DFT results

NdMoBO6 in P21/c, No. 14 / DFT-r2SCAN / total (electronic + ionic) dielectric constant 13.1
SrYCuTe2Se in Cmcm / r2SCAN and r2SCAN+rVV10 / total (electronic + ionic) dielectric constant 15.2
rock-salt sodium fluoride / revPBE+D3 / total (electronic + ionic) dielectric constant 5.0 [experiment: static permittivity 5.094 (300 K)]
SrV2O6 (strontium metavanadate) in Pnma, No. 62 / DFT-r2SCAN / total (electronic + ionic) dielectric constant 15.6
RbErZnTe3 in Cmcm, No. 63 / r2SCAN and r2SCAN+rVV10 / total (electronic + ionic) dielectric constant 11.7
K3Nb3O6(BO3)2 in P31m / DFT-r2SCAN / total (electronic + ionic) dielectric constant 23.2
Ag2MgSnTe4 in I-42m, No. 121 / r2SCAN and r2SCAN+rVV10 / total (electronic + ionic) dielectric constant 11.5
NaF2 in C2/m, No. 12 / DFT-r2SCAN / total (electronic + ionic) dielectric constant 12.0
BaZrN2 in P4/nmm / DFT-PBEsol (remark: doubtful) / total (electronic + ionic) dielectric constant 36.6
SrAgScS3 in P21/m, No. 11 / DFT-r2SCAN / total (electronic + ionic) dielectric constant 17.7
RbEuO2 in R-3m, No. 166 / PBEsol+U / total (electronic + ionic) dielectric constant 16.6
CaPb3F8 in Pm-3m / DFT-PBEsol / total (electronic + ionic) dielectric constant 20.5